Q: What does BEEF-vdW give for a neutral V(Zn) center (site 2 of 3) in orthorhombic Sr4Zn3Si [Pmm2] (32-atom cell, chemical potentials of the pure elements) (remark: doubtful: it includes the strain energy of another functional's geometry)?
A: The defect formation energy is 1.01 eV.

Task: estimate the r²SCAN result for trigonal In3PAs2 [P3m1] (remark: doubtful).
Answer: average lattice thermal conductivity at 300 K 27.16 W/(m·K), κ_lat ⊥ c at 300 K 27.61 W/(m·K), κL along the c axis at 300 K 26.26 W/(m·K) and Tr(κL)/3 at 300 K with zero isotopic mass variance 27.22 W/(m·K)

Task: estimate the r²SCAN result for orthorhombic TiCoZn [Cmcm] (with the lattice vectors of ZrCoZn).
Answer: DOS near EF (about ±0.2 eV) 0.531 states/eV per atom

Q: What does r²SCAN give for monoclinic NaMgPdCl6 [C2/c]?
A: The formation energy relative to the convex hull is 31 meV atom⁻¹, the E_coh is 3.06 eV atom⁻¹ and the ρ is 2.87 g/cc.

Q: What does r²SCAN give for tetragonal YVO4 [P4/nbm]?
A: The electron effective mass mn* (density of states) is 1.5 m_0, the conduction-band effective DOS at 300 K is 4.5e+19 per cm³, the energy distance from the lowest conduction band to the next is 0.19 eV, the effective mass of holes is 3.9 m_0, the hole DOS effective mass is 11 m_0 and the valence band effective density of states Nv at 300 K is 8.8e+20 per cm³.

Q: What does r²SCAN give for tetragonal Sr2La4Sn3O2 [I4/mmm]?
A: The volume-normalised absorption cross-section of a small spherical particle in water over 400–700 nm is 17 μm²/μm³ and the volume-normalised absorption cross-section of a small spherical particle in water over 700–1350 nm is 6.6 μm²/μm³.

Q: What does r²SCAN give for monoclinic Si [C2/m]?
A: The 11 component of the elastic stiffness tensor in Voigt notation is 150 GPa, the 12 component of the elastic stiffness tensor in Voigt notation is 36.6 GPa, the 13 component of the elastic stiffness tensor in Voigt notation is 58.8 GPa, the 22 component of the elastic stiffness tensor in Voigt notation is 181 GPa, the 23 component of the elastic stiffness tensor in Voigt notation is 48.6 GPa and the 33 component of the elastic stiffness tensor in Voigt notation is 179 GPa.

Task: estimate the r²SCAN result for rhombohedral CaCuAu4Al2 [R-3m].
Answer: atomic volume 18.4 Å^3/atom

Q: What does r²SCAN give for orthorhombic Hf6C4P [Cmcm]?
A: The reflectance at a wavelength of 450 nm is 45 %, the reflectance at a wavelength of 550 nm is 42 %, the reflectance at a wavelength of 633 nm is 44 % and the reflectance at a wavelength of 650 nm is 44 %.

Q: What does r²SCAN give for orthorhombic SrIn4O6 [Cmcm]?
A: The theoretical band gap Eg is 0.00 eV.

Q: What does r²SCAN+D3(BJ) give for trigonal HfZrSe3Te [P-3m1]?
A: The DOS near EF (about ±0.4 eV) is 0.185 states/eV per atom.

Task: estimate the r²SCAN+SOC result for Sr2PdO3 [Immm] (remark: The undoped crystal's own electrons and holes change the coefficient by 10 μV/K or more up to 10¹⁹ per cm³ at 600 K and up to 10²⁰ at 900 K, and the second set's often at heavier doping and lower temperature too. Those values, of which some even have their sign reversed, hang on the gap, and on giving electrons and holes the same relaxation time. r2SCAN usually makes a gap too narrow. HSE06 gives these bands a gap of 2.03 eV).
Answer: intrinsic Seebeck coefficient at 300 K -587 uV/K, intrinsic Seebeck coefficient at 600 K -320 uV/K and intrinsic Seebeck coefficient at 900 K -230 uV/K

Q: What does GGA-PBEsol give for rhombohedral Ge5SSe3Te [R3m] (R3m configuration, 21% heteroatomic pairs)?
A: The energy relative to the R3m ordering with 29% unlike pairs is -0.036 meV atom⁻¹.

Q: What does r²SCAN+rVV10 give for orthorhombic AgCuGe2Te4 [Fmm2]?
A: The 44 component of the elastic stiffness tensor in Voigt notation is 23.3 GPa, the 55 component of the elastic stiffness tensor in Voigt notation is 23.3 GPa and the 66 component of the elastic stiffness tensor in Voigt notation is 14.1 GPa.

Q: What does r²SCAN give for tetragonal Sc2FeIr9 [P4/mmm]?
A: The DOS at EF with SOC is 0.88 per eV per atom and the cohesive energy Ec including the spin-orbit interaction is 6.31 eV atom⁻¹.

Task: estimate the PET-OMat-S (machine-learned potential) result for rhombohedral Cd2YBiO6 [R3].
Answer: lowest optical-branch frequency at the BZ center (negative for an imaginary mode) 86.74 cm-1

Task: estimate the r²SCAN shifted to the HSE06 gap result for tetragonal BaSr4Au2O8 [I4/mmm].
Answer: threshold energy for direct absorption of 1 per micrometer 4.06 eV, theoretical optical absorption onset relative to Eg 1.04 eV, threshold energy for direct absorption of 10 per micrometer 4.96 eV, direct contribution to the absorption coefficient at 589 nm 0.00 per μm and theoretical maximum power conversion efficiency of a 0.5 μm thick solar cell from direct absorption 0.3 %

Task: estimate the r²SCAN with HSE06 band edges result for a V(O) center in feldspar-type SrGa2Si2O8 (8f position, fractional coordinates 0.25, 0.38, 0.01, synthesis conditions most favouring the defect) (remark: further charges may be stable).
Answer: ΔEf(q = +1) with the Fermi energy at the VBM -0.39 eV

Task: estimate the HSE result for the orthorhombic Fr4RbBr5(010) surface [Immm] (3.6 Å thick).
Answer: VBM depth below vacuum 6.21 eV

Task: estimate the r²SCAN result for orthorhombic Mg6Pd2Ga [Immm].
Answer: volume-normalised absorption cross-section of a small spherical particle in water over 400–700 nm 16 μm²/μm³ and volume-normalised absorption cross-section of a small spherical particle in water over 700–1350 nm 2.5 μm²/μm³

Task: estimate the r²SCAN result for the rhombohedral Hf5CN4(10-17) surface [R-3m].
Answer: surface energy per unit area 1.93 J m-2

Task: estimate the GGA-PBEsol result for rhombohedral CoPt2Cu2 [R-3m].
Answer: K0 223 GPa

Task: estimate the r²SCAN+rVV10 result for tetragonal Rb2TlInSe4 [I-4].
Answer: Vzz(Se) -23.9 ×10²¹ V/m² and selenium electric field gradient (EFG) asymmetry parameter 0.98

Task: estimate the r²SCAN+rVV10 result for monoclinic Ba3In2Sb4 [C2/c].
Answer: mean Bader basin volume V_Bader of Ba 30.9 Å^3, mean Bader basin volume V_Bader of In 26.5 Å^3 and mean Bader basin volume V_Bader of Sb 49.1 Å^3